Simulation summary

CoAg (P21/m)
functional: PBEsol+SOC
net moment: 0.8 μB/atom

Hf (Fmm2)
functional: DFT-r2SCAN
net moment: 0.1 μB/atom

Ba3Fe2O6 (R-3)
functional: DFT-r2SCAN
net moment: 0.0 μB/atom

Nb7Ni (Im-3m), on the lattice of V7Ni
functional: DFT-PBEsol
net moment: 0.0 μB/atom

CdInAsTe (Pmn2_1)
functional: r2SCAN+rVV10
net moment: 0.0 μB/atom

Hf2Zr2Co2In5 (P2/m)
functional: DFT-r2SCAN
net moment: 0.0 μB/atom

Rb2KNpSe4 (P2/m)
functional: r2SCAN+rVV10
net moment: 0.0 μB/atom

Nb2Co (P-3m1), -3% biaxial strain in the (0001) plane
functional: WC
net moment: 0.3 μB/atom

CuS2C2O6H6 (P-1)
functional: DFT (LDA)
net moment: 0.0 μB/atom

LaEuRu4Si4 (P4/mmm)
functional: DFT-r2SCAN
net moment: 0.7 μB/atom

FeO (Pm-3m)
functional: r2SCAN+U
net moment: 0.0 μB/atom

TaMnIr2 (P4/mmm), spins up-up-down
functional: OFR2
net moment: 0.2 μB/atom

TaAu3 (I4/mmm)
functional: DFT-r2SCAN
net moment: 0.0 μB/atom

CdZnTe2 (R3m)
functional: DFT-HSE06
net moment: 0.0 μB/atom

Fe9ZnGe2 (I4/mmm)
functional: DFT-r2SCAN
net moment: 1.9 μB/atom

MgGa2GeN4 (I-4)
functional: DFT-r2SCAN
net moment: 0.0 μB/atom

palladium(IV) oxide (PdO2) (P6_3mc)
functional: DFT-r2SCAN
net moment: 0.0 μB/atom

RhVS4 (P2_1/c)
functional: r2SCAN+rVV10
net moment: 0.0 μB/atom

LuHf2ZrN5 (Cm)
functional: DFT-r2SCAN
net moment: 0.0 μB/atom

La2Co17 (R-3m)
functional: HSE12s
net moment: 1.7 μB/atom

Cs2ReBr5F (I4mm)
functional: r2SCAN+rVV10
net moment: 0.0 μB/atom

Co3IrPt8 (C2/m)
functional: AM05
net moment: 0.7 μB/atom

Ti5Al2Sn (Fmmm)
functional: DFT-r2SCAN
remark: the magnetic order is undecided
net moment: 0.0 μB/atom

Cr4Cu2CN (Pmm2)
functional: vdW-DF-C09
net moment: 0.0 μB/atom